DFT results

DFT-r2SCAN run on AgPd₉Sc₂ [No. 123] finished: nearest neighbours (Sc–Pd) = 2.78 Å, nearest neighbours (Pd–Ag) = 2.80 Å, nearest neighbours (Pd–Pd) = 2.80 Å
DFT-r2SCAN run on Pa₂Si₃Zn [No. 187] finished: mean Bader basin volume (Pa) = 21.5 Å³, mean Bader basin volume (Zn) = 16.1 Å³, mean Bader basin volume (Si) = 18.1 Å³
DFT-r2SCAN run on Ga₃ThZn₄ [No. 123] finished: unscreened plasma energy of free electrons = 4.81 eV, least unscreened plasma energy over polarisations = 3.29 eV, lowest plasmon = 13.86 eV, sunlight absorbed by an opaque piece = 38 %, daylight through a 10 nm film = 15 %, width of hyperbolic range = 0.00 eV
DFT-r2SCAN run on AuCa₄Mg₃ [No. 123] finished: volume = 29.0 Å³/atom
DFT-r2SCAN run on N₄Ni₇Sr₃ [No. 71] finished: electrons per atom (filled shells, Ni 3d) = 8.7, band centre from the Fermi level (filled shells, Ni 3d) = -1.91 eV, electrons per atom (filled shells, N 2p) = 4.5, band centre from the Fermi level (filled shells, N 2p) = -5.05 eV
r²SCAN+U run on Cs₂F₆V [No. 63] finished: rms displacement at 298 K (Cs, a) = 0.133 Å, rms displacement at 298 K (Cs, b) = 0.143 Å, rms displacement at 298 K (Cs, c) = 0.151 Å, rms displacement at 298 K (V, a) = 0.106 Å, rms displacement at 298 K (V, b) = 0.121 Å, rms displacement at 298 K (V, c) = 0.121 Å
r²SCAN+rVV10 run on amorphous (TiO₂)₀.₇₉₅(La₂O₃)₀.₂₀₅ (remark: a learned potential made the glass; this method failed its lab check; its conductivities tend to be low) finished: Allen-Feldman thermal conductivity at 300 K = 0.891 W/(m K), thermal diffusivity at 300 K = 0.367 mm²/s
DFT-r2SCAN run on Mg₂N₂Sr [No. 164], -1.5% uniaxial strain along [1-100] finished: mean transverse strain = 0.332 %
r²SCAN+rVV10 run on film of LiPb(112̄0) on Cu₂CdSiTe₄(110) (remark: this method failed a lab check: work of separation) finished: work of separation = 0.775 J/m²
r²SCAN+rVV10 with HSE06 band edges run on Ag₂In₂S₃Se [No. 5], Ni-on-In substitution finished: emission width at 300 K (hole capture at charge -1) = 0.22 eV
r²SCAN+rVV10 run on La₅OSeSn₂ [No. 123] (remark: metallic, and in good metals electrons carry most of the heat) finished: bulk over shear modulus = 2.19, longitudinal sound speed = 4.04 km/s, transverse sound speed = 2.15 km/s, mean sound speed = 2.41 km/s, Debye temperature = 231 K, minimum lattice thermal conductivity = 0.48 W/(m K)
DFT-r2SCAN run on Cu₂S₅Sr₂Zr [No. 12] finished: quadrupole coupling size (Cu) = 11.0 MHz, highest NQR line (Cu) = 5.56 MHz, field gradient Vzz (Zr) = -7.67 ×10²¹ V/m², field gradient's asymmetry (Zr) = 0.40, quadrupole coupling size (Zr) = 32.6 MHz, highest NQR line (Zr) = 9.51 MHz
DFT-r2SCAN run on MnNi₂(1 1 8) surface [No. 141] finished: surface energy = 2.22 J/m2
DFT-r2SCAN run on CoOSeSr [No. 186] finished: hole mass (in the ab plane) = 4.2 m_e, hole mass (along c) = 14 m_e
PET-OMat-S (machine-learned potential) run on Be₃Ge₄MgP₈ [No. 5] finished: volume = 18.9 Å³/atom
DFT-HSE06 run on InPd₆Te [No. 123], +2% uniaxial strain along [110] finished: volume = 16.3 Å³/atom